Computed values

We ran revPBE+D3(BJ) on InAlPAs (Pmm2) and found that its volume of the unit cell is 94.67 Å³, its number of formula units Z is 1 and its volume per atom is 23.67 Å³.

When In2SeS2 (Cc) is calculated with r2SCAN+rVV10, the unit cell volume (20 atoms) is 528.2 Å³.